When AgCuHgSnS4 (I-4) (temperature: 300) is calculated with Boltzmann equation in the hybrid HSE06, the HSE06-BTE ⟨κ_l⟩ at 300 K is 1.45 W m⁻¹ K⁻¹, the lowest directional lattice thermal conductivity at 300 K from the Boltzmann transport equation with HSE06 is 1.28 W m⁻¹ K⁻¹, the max/min LTC anisotropy at 300 K (DFT-HSE06 + BTE) is 1.19, the average fractional linewidth Γ/ω at T = 300 K from the HSE06 phonon BTE is 3.80 % and the relative coherence contribution to the lattice thermal conductivity at 300 K (BTE, HSE06) is 7.45 %.